| Formula | Space group | Case | Method | Remark | Result |
|---|---|---|---|---|---|
| Ba2GaSnP (barium gallium tin phosphide) | P2_1/m | holes in the valence band | HSE06 + SOC | - | highest power factor normalised by the relaxation time at 300 K 5.1 ×10¹⁰ W/(m K² s); highest power factor normalised by the relaxation time at 600 K 14 ×10¹⁰ W/(m K² s); highest power factor normalised by the relaxation time at 900 K 21 ×10¹⁰ W/(m K² s) |
| cuprite Cu2O | - | holes in the valence band | r²SCAN + SOC | The undoped crystal's own electrons and holes change the coefficient by 10 μV/K or more up to 10¹⁸ per cm³ at 600 K and up to 10¹⁹ at 900 K, and the second set's often at heavier doping and lower temperature too. Those values, of which some even have their sign reversed, hang on the gap, and on giving electrons and holes the same relaxation time. r2SCAN usually makes a gap too narrow. HSE06 gives these bands a gap of 1.92 eV | highest power factor normalised by the relaxation time at 300 K 15 ×10¹⁰ W/(m K² s); highest power factor normalised by the relaxation time at 600 K 39 ×10¹⁰ W/(m K² s); highest power factor normalised by the relaxation time at 900 K 58 ×10¹⁰ W/(m K² s) |
| Hg3BeTe4 (mercury beryllium telluride) | I-42m | CB electrons | r²SCAN + SOC | The undoped crystal's own electrons and holes change the coefficient by 10 μV/K or more up to 10¹⁸ per cm³ at 600 K and up to 10¹⁸ at 900 K, and the second set's often at heavier doping and lower temperature too. Those values hang on the gap, and on giving electrons and holes the same relaxation time. r2SCAN usually makes a gap too narrow. HSE06 gives these bands a gap of 0.60 eV | highest power factor normalised by the relaxation time at 300 K 0.66 ×10¹⁰ W/(m K² s); highest power factor normalised by the relaxation time at 600 K 3.6 ×10¹⁰ W/(m K² s); highest power factor normalised by the relaxation time at 900 K 11 ×10¹⁰ W/(m K² s) |
| YS2 (yttrium sulfide) | C2/m | CB electrons | r²SCAN + SOC | - | peak thermoelectric power factor per relaxation time at 300 K for a thermopower magnitude of 100 μV/K or more 4.0 ×10¹⁰ W/(m K² s) |